WOCl₃ (tungsten(V) oxytrichloride) (No. 136); r2SCAN+U+rVV10 (remark: has imaginary modes; without LO-TO splitting); highest zone-center phonon frequency 471 cm⁻¹
SnSe₂ (stannic selenide) (No. 166); optB88-vdW (remark: without LO-TO splitting); highest zone-center phonon frequency 236 cm⁻¹
scandium bismuth sulfide ScBiS₂ (No. 15), -1.6% uniaxial strain parallel to [010]; DFT-r2SCAN (remark: without LO-TO splitting); highest zone-center phonon frequency 359 cm⁻¹
sodium cadmium vanadium oxide NaCdVO₄ (No. 63); DFT-r2SCAN (remark: has imaginary modes; without LO-TO splitting); highest zone-center phonon frequency 870 cm⁻¹
Ba3Mg2Sb4 (C2/m); r2SCAN+rVV10 (remark: without LO-TO splitting); highest zone-center phonon frequency 244 cm⁻¹
strontium bismuth oxide SrBi₅O₉ (No. 1); r2SCAN+rVV10 (remark: without LO-TO splitting); highest zone-center phonon frequency 655 cm⁻¹
CaBiSe₂F (No. 129); r2SCAN+rVV10 (remark: without LO-TO splitting); highest zone-center phonon frequency 337 cm⁻¹
RbMg₄P₂As (No. 123), +1.2% uniaxial strain parallel to [100]; DFT-r2SCAN (remark: without LO-TO splitting); highest zone-center phonon frequency 357 cm⁻¹